Computed values

ScCoRuP2 in I-4m2 by DFT (r2SCAN) → interband ε2 (0.5 eV) 29, interband ε2 (0.75 eV) 31, interband ε2 (1 eV) 37, interband ε2 (1.25 eV) 29, interband ε2 (1.5 eV) 23, interband ε2 (2 eV) 16
Sc3O2N (001) surface in Immm by DFT (r2SCAN) → surface energy 1.73 J/m2
LiFeP3O9 in P212121 by r²SCAN+U → formation energy -2.39 eV/atom
NaTl2CaBr5 in Cmc2_1 by r²SCAN+rVV10 → formation energy -1.57 eV/atom
Ti2FeNi9 in P4/mmm by EAM (force field) → bulk modulus 149 GPa
MgCdZn2S4 in I-42m by r²SCAN+rVV10 → volume 21.4 Å³/atom
CrNiGe in P-62m by DFT (r2SCAN) → shear modulus 74.8 GPa, Young's modulus 191 GPa, Poisson ratio 0.28, density 7.60 g/cm³, hydrostatic bulk modulus 142 GPa, universal anisotropy index 0.12
Co2Al2Ge in P-3m1 by DFT (r2SCAN) → highest phonon energy 50 meV
BaSn2O3 in C2, temperature: 300 K by DFT (r2SCAN) → lattice thermal conductivity (a) 1.4 W/(m K), lattice thermal conductivity (b) 1.1 W/(m K), lattice thermal conductivity (c) 1.1 W/(m K)
MgHfRhIr in F-43m by DFT (r2SCAN) → elastic constant (C11) 297 GPa, elastic constant (C12) 131 GPa, elastic constant (C44) 96.9 GPa
ZrTi2MoZn2 in Cmmm by AM05 → formation energy -0.16 eV/atom
ethylene glycol (C2H6O2) by r²SCAN+rVV10 → nearest neighbours (H–O) 0.99 Å, nearest neighbours (C–H) 1.09 Å
K3BiP2S8 in P2_12_12_1 by r²SCAN+rVV10 → distance to the next valence band 0.00 eV
BrCl in Cmcm by PBEsol+D4 (remark: doubtful: it relaxed to a cell whose proportions differ from the given one's by over 8%) → lowest optical phonon at the zone centre (negative if imaginary) 45.92 cm⁻¹
LaAgOSe (100) surface in P4/nmm, slab thickness = 4.1 Å by DFT (LDA) → surface ionization energy 4.76 eV
La9InSn2 in P4/mmm by DFT (r2SCAN) → elastic constant (C11) 64.0 GPa, elastic constant (C12) 27.3 GPa, elastic constant (C13) 27.3 GPa, elastic constant (C33) 63.2 GPa, elastic constant (C44) 30.2 GPa, elastic constant (C66) 29.4 GPa
Sr-åkermanite (Sr2MgSi2O7) in P-421m by DFT (r2SCAN) (remark: signs depend on the cell's orientation) → electrons' part of the Pockels coefficient (r41) 0.01 pm/V, electrons' part of the Pockels coefficient (r63) 0.01 pm/V
Ca2ScPt4Ga3 in P-4m2 by DFT (r2SCAN) → electrons per atom (filled shells, Ga 4p) 2.5, band centre from the Fermi level (filled shells, Ga 4p) -3.36 eV
BaZr3O4F6 in Fm-3m by DFT (r2SCAN) → shear modulus 71.2 GPa, Young's modulus 187 GPa, Poisson ratio 0.31, density 5.83 g/cm³, hydrostatic bulk modulus 167 GPa, universal anisotropy index 0.07
Ba4Sr4Ca4H5F19 in P-42m by hybrid DFT (HSE06) → volume 16.6 Å³/atom
Ba6P2NF3 in C2/m by r²SCAN+rVV10 → distance to the next valence band 0.21 eV
ScTi2Se4 in C2/m by DFT (r2SCAN) → Curie Weiss temperature 206 K
Tl2HfSnS5 in Cmc21 by r²SCAN+rVV10 → energy above hull 59 meV/atom, cohesive energy 4.26 eV/atom, density 6.15 g/cm³, formation energy with spin-orbit coupling -0.861 eV/atom
Sm4SbSe3 in I4/mmm, (001) in-plane biaxial strain of -2% by DFT (r2SCAN) (remark: doubtful: the run may have ended in a false, metastable or unconverged electronic or spin state) → magnetic moment 2.87 μB/atom
La5Si3N in I4/mcm by DFT (r2SCAN) → plasma frequency 1.48 eV, rms Fermi velocity 1.89 ×10⁵ m/s, resistivity times mean free path 46.0 ×10⁻¹⁶ Ω m², lowest plasma frequency 1.20 eV, highest plasma frequency 1.60 eV, resistivity times mean free path along best axis 39.1 ×10⁻¹⁶ Ω m²
La8CN3 in C2/m by r²SCAN+rVV10 → elastic constant (C11) 101 GPa, elastic constant (C12) 33.3 GPa, elastic constant (C13) 18.9 GPa, elastic constant (C22) 93.0 GPa, elastic constant (C23) 20.1 GPa, elastic constant (C33) 71.0 GPa
BaZrPt in P4/nmm by DFT (r2SCAN) → unscreened plasma energy of free electrons 3.66 eV, least unscreened plasma energy over polarisations 2.85 eV, lowest plasmon 10.51 eV, plasmonic quality −ε1/ε2 at 633 nm 0.02, sunlight absorbed by an opaque piece 52 %, daylight through a 10 nm film 40 %
HfO2, interstitial Fe diffusion, polar orthorhombic, net charge 0, unpaired electrons: 2 by hybrid DFT (HSE06) (remark: this method missed its lab check) → migration barrier (along [0 0 1]) 1.56 eV
MnP2O6 in C2/c by r²SCAN+U shifted to the HSE06 gap → refractive index at long wavelengths 1.61, electronic permittivity 2.59, refractive index at 589 nm 1.62, birefringence at long wavelengths 0.027, birefringence at 589 nm 0.028, Abbe number 72 [lab value: MnP2O6 (amorphous): refractive index 1.577 (at 546.06 nm, melt-quenched glass)]
rock-salt NaH (210) surface, top layer NaH, then NaH, from the bulk band edges by DFT (r2SCAN) → surface ionization energy 4.63 eV
TlTm2CuS4 in Cmcm by DFT (r2SCAN) → nearest neighbours (Cu–S) 2.31 Å, nearest neighbours (Tm–S) 2.67 Å, nearest neighbours (Tl–S) 3.10 Å
TaZrCo4Mo2 in P-4m2 by PET-OMat-S (machine-learned potential) → formation energy 0.14 eV/atom